DFT results

Q: What does r²SCAN give for YPtGe (Pnma, No. 62)?
A: The phonon entropy at 50 K is 14.4 J/(mol K), the phonon entropy at 100 K is 44.1 J/(mol K), the phonon entropy at 200 K is 87.6 J/(mol K), the phonon entropy at 298 K is 115.8 J/(mol K), the phonon entropy at 600 K is 167.1 J/(mol K) and the phonon entropy at 1000 K is 204.9 J/(mol K).

Task: estimate the r²SCAN result for La₂CrO₆ (C2/c, No. 15).
Answer: phonon entropy at 50 K 18.0 J/(mol K), phonon entropy at 100 K 61.2 J/(mol K), phonon entropy at 200 K 143.1 J/(mol K), phonon entropy at 298 K 207.0 J/(mol K), phonon entropy at 600 K 342.0 J/(mol K) and phonon entropy at 1000 K 450.0 J/(mol K)

Q: What does r²SCAN+rVV10 give for BaCuAs (P6₃/mmc, No. 194)?
A: The phonon entropy at 50 K is 16.5 J/(mol K), the phonon entropy at 100 K is 48.6 J/(mol K), the phonon entropy at 200 K is 93.9 J/(mol K), the phonon entropy at 298 K is 122.4 J/(mol K), the phonon entropy at 600 K is 173.7 J/(mol K) and the phonon entropy at 1000 K is 211.8 J/(mol K).

Task: estimate the r²SCAN result for antiperovskite Li3OBr (Pm-3m).
Answer: phonon entropy at 50 K 7.0 J/(mol K), phonon entropy at 100 K 27.0 J/(mol K), phonon entropy at 200 K 72.5 J/(mol K), phonon entropy at 298 K 110.5 J/(mol K), phonon entropy at 600 K 189.0 J/(mol K) and phonon entropy at 1000 K 251.0 J/(mol K)

Task: estimate the r²SCAN+rVV10 result for SrIn₂Se₄ (Cccm, No. 66).
Answer: phonon entropy at 50 K 48.3 J/(mol K), phonon entropy at 100 K 120.4 J/(mol K), phonon entropy at 200 K 223.3 J/(mol K), phonon entropy at 298 K 289.1 J/(mol K), phonon entropy at 600 K 408.8 J/(mol K) and phonon entropy at 1000 K 497.0 J/(mol K)

Task: estimate the r²SCAN+U result for LaNiB₃O₇ (Cmme, No. 67).
Answer: phonon entropy at 50 K 6 J/(mol K), phonon entropy at 100 K 28 J/(mol K), phonon entropy at 200 K 85 J/(mol K), phonon entropy at 298 K 143 J/(mol K), phonon entropy at 600 K 293 J/(mol K) and phonon entropy at 1000 K 430 J/(mol K)

Task: estimate the r²SCAN+rVV10 result for CuC₂N₃ (Cmcm, No. 63).
Answer: phonon entropy at 50 K 19.8 J/(mol K), phonon entropy at 100 K 47.4 J/(mol K), phonon entropy at 200 K 93.0 J/(mol K), phonon entropy at 298 K 129.0 J/(mol K), phonon entropy at 600 K 206.4 J/(mol K) and phonon entropy at 1000 K 271.2 J/(mol K)

Q: What does r²SCAN give for EuCdB₅O₁₀ (P2₁/c, No. 14)?
A: The phonon entropy at 50 K is 15 J/(mol K), the phonon entropy at 100 K is 53 J/(mol K), the phonon entropy at 200 K is 138 J/(mol K), the phonon entropy at 298 K is 218 J/(mol K), the phonon entropy at 600 K is 423 J/(mol K) and the phonon entropy at 1000 K is 612 J/(mol K).

Task: estimate the r²SCAN result for TiSnO₄ (I4₁md, No. 109).
Answer: phonon entropy at 50 K 5.4 J/(mol K), phonon entropy at 100 K 22.2 J/(mol K), phonon entropy at 200 K 65.4 J/(mol K), phonon entropy at 298 K 105.0 J/(mol K), phonon entropy at 600 K 193.8 J/(mol K) and phonon entropy at 1000 K 265.8 J/(mol K)

Task: estimate the r²SCAN result for Y₂RuO₆ (P2₁/c, No. 14).
Answer: phonon entropy at 50 K 12.6 J/(mol K), phonon entropy at 100 K 45.9 J/(mol K), phonon entropy at 200 K 117.9 J/(mol K), phonon entropy at 298 K 180.0 J/(mol K), phonon entropy at 600 K 315.9 J/(mol K) and phonon entropy at 1000 K 425.7 J/(mol K)

Task: estimate the r²SCAN result for quartz-type BPO₄.
Answer: phonon entropy at 50 K 2.4 J/(mol K), phonon entropy at 100 K 12.0 J/(mol K), phonon entropy at 200 K 37.8 J/(mol K), phonon entropy at 298 K 64.2 J/(mol K), phonon entropy at 600 K 133.8 J/(mol K) and phonon entropy at 1000 K 199.8 J/(mol K)

Q: What does r²SCAN give for Tb₂SnS₅ (Pbam, No. 55)?
A: The phonon entropy at 50 K is 24.0 J/(mol K), the phonon entropy at 100 K is 77.6 J/(mol K), the phonon entropy at 200 K is 176.0 J/(mol K), the phonon entropy at 298 K is 246.4 J/(mol K), the phonon entropy at 600 K is 379.2 J/(mol K) and the phonon entropy at 1000 K is 480.0 J/(mol K).

Task: estimate the r²SCAN result for LiHC₂O₂ (P1̄, No. 2).
Answer: phonon entropy at 50 K 4.8 J/(mol K), phonon entropy at 100 K 18.6 J/(mol K), phonon entropy at 200 K 49.2 J/(mol K), phonon entropy at 298 K 76.2 J/(mol K), phonon entropy at 600 K 141.6 J/(mol K) and phonon entropy at 1000 K 203.4 J/(mol K)

Q: What does r²SCAN give for AuScO₂ (R3̄m, No. 166)?
A: The phonon entropy at 50 K is 12.8 J/(mol K), the phonon entropy at 100 K is 32.8 J/(mol K), the phonon entropy at 200 K is 68.4 J/(mol K), the phonon entropy at 298 K is 97.6 J/(mol K), the phonon entropy at 600 K is 159.2 J/(mol K) and the phonon entropy at 1000 K is 208.0 J/(mol K).

Q: What does r²SCAN give for V₄MoS₈ (P6₃/mmc, No. 194)?
A: The phonon entropy at 50 K is 10 J/(mol K), the phonon entropy at 100 K is 56 J/(mol K), the phonon entropy at 200 K is 176 J/(mol K), the phonon entropy at 298 K is 278 J/(mol K), the phonon entropy at 600 K is 485 J/(mol K) and the phonon entropy at 1000 K is 646 J/(mol K).

Task: estimate the r²SCAN result for BaCa2V2O8 (R-3).
Answer: phonon entropy at 50 K 22 J/(mol K), phonon entropy at 100 K 75 J/(mol K), phonon entropy at 200 K 187 J/(mol K), phonon entropy at 298 K 277 J/(mol K), phonon entropy at 600 K 469 J/(mol K) and phonon entropy at 1000 K 627 J/(mol K)

Q: What does r²SCAN give for K₅Hf₂F₁₃ (C2/m, No. 12)?
A: The phonon entropy at 50 K is 60 J/(mol K), the phonon entropy at 100 K is 182 J/(mol K), the phonon entropy at 200 K is 402 J/(mol K), the phonon entropy at 298 K is 566 J/(mol K), the phonon entropy at 600 K is 890 J/(mol K) and the phonon entropy at 1000 K is 1140 J/(mol K).

Q: What does r²SCAN+U give for NaVSi2O6 (C2/c)?
A: The phonon entropy at 50 K is 5 J/(mol K), the phonon entropy at 100 K is 27 J/(mol K), the phonon entropy at 200 K is 88 J/(mol K), the phonon entropy at 298 K is 146 J/(mol K), the phonon entropy at 600 K is 282 J/(mol K) and the phonon entropy at 1000 K is 398 J/(mol K).

Q: What does r²SCAN give for beta-MnB?
A: The phonon entropy at 50 K is 0.4 J/(mol K), the phonon entropy at 100 K is 3.4 J/(mol K), the phonon entropy at 200 K is 15.0 J/(mol K), the phonon entropy at 298 K is 26.8 J/(mol K), the phonon entropy at 600 K is 55.2 J/(mol K) and the phonon entropy at 1000 K is 79.0 J/(mol K).
Experiment gives it a standard entropy of 32.4 J/(mol K) (298 K).

Q: What does r²SCAN+U give for CdVO3 (Pnma)?
A: The phonon entropy at 50 K is 9.5 J/(mol K), the phonon entropy at 100 K is 30.5 J/(mol K), the phonon entropy at 200 K is 72.0 J/(mol K), the phonon entropy at 298 K is 106.5 J/(mol K), the phonon entropy at 600 K is 181.0 J/(mol K) and the phonon entropy at 1000 K is 242.0 J/(mol K).

Task: estimate the r²SCAN+rVV10 result for RbMnAs (P4/nmm, No. 129).
Answer: phonon entropy at 50 K 16.2 J/(mol K), phonon entropy at 100 K 46.5 J/(mol K), phonon entropy at 200 K 90.6 J/(mol K), phonon entropy at 298 K 118.8 J/(mol K), phonon entropy at 600 K 170.1 J/(mol K) and phonon entropy at 1000 K 207.9 J/(mol K)

Q: What does r²SCAN give for CuFeSe₂ (P4̄2m, No. 111)?
A: The phonon entropy at 50 K is 19.6 J/(mol K), the phonon entropy at 100 K is 54.4 J/(mol K), the phonon entropy at 200 K is 109.2 J/(mol K), the phonon entropy at 298 K is 146.0 J/(mol K), the phonon entropy at 600 K is 213.6 J/(mol K) and the phonon entropy at 1000 K is 264.4 J/(mol K).

Q: What does r²SCAN+U give for FePO4·2H2O (P21/c)?
A: The phonon entropy at 50 K is 8 J/(mol K), the phonon entropy at 100 K is 34 J/(mol K), the phonon entropy at 200 K is 95 J/(mol K), the phonon entropy at 298 K is 151 J/(mol K), the phonon entropy at 600 K is 288 J/(mol K) and the phonon entropy at 1000 K is 409 J/(mol K).
Experimentally, FePO4(H2O)2 (strengite, Pbca) has a standard entropy of 40.93 cal/(mol K) (298 K).

Task: estimate the r²SCAN result for ZnScCrS₄ (Imma, No. 74).
Answer: phonon entropy at 50 K 11.2 J/(mol K), phonon entropy at 100 K 46.9 J/(mol K), phonon entropy at 200 K 122.5 J/(mol K), phonon entropy at 298 K 181.3 J/(mol K), phonon entropy at 600 K 296.1 J/(mol K) and phonon entropy at 1000 K 383.6 J/(mol K)